DFT results

Q: What does r2SCAN give for CaIrInSn (Cmc2₁, No. 36)?
A: The Ca 3d partial density of states at the Fermi level per eV per Ca atom is 0.26, the Ir 5d partial density of states at the Fermi level per eV per Ir atom is 0.43, the In 5s partial density of states at the Fermi level per eV per In atom is 0.043, the In 5p partial density of states at the Fermi level per eV per In atom is 0.38, the Sn 5s partial density of states at the Fermi level per eV per Sn atom is 0.034 and the Sn 5p partial density of states at the Fermi level per eV per Sn atom is 0.34.